DFT results

Crystal, Space group, Functional, Result
Al3CsSb2Te2, "C2/c, No. 15", r2SCAN+rVV10, unit cell volume (128 atoms) 4404 Å³
LaSn2, Cmmm, DFT (PBE), unit cell volume 352.6 Å³; number of formula units Z 4
Ca2SbBr, "P-6m2, No. 187", DFT (PBEsol), volume of the conventional unit cell 145.5 Å³; number of atoms in the cell 4
CsRbLi4Cl6, C2/m, SevenNet-0+D3(BJ) (machine-learned potential), unit cell volume 559.2 Å³; number of atoms in the cell 24
BaTa2O6 (barium metatantalate), "Imma, No. 74", r2SCAN meta-GGA, unit cell volume 591.1 Å³; number of formula units Z 4; volume per atom 16.42 Å³
PtNbTe5, "Cmcm, No. 63", r2SCAN+rVV10, unit cell volume 787.1 Å³; number of atoms in the cell 28
RaBiO4B, "Pnma, No. 62", r2SCAN meta-GGA, volume of the unit cell 460.9 Å³; number of formula units Z 4
NpThO4, "Fd-3m, No. 227", r2SCAN meta-GGA, unit cell volume 1345 Å³; number of formula units Z 16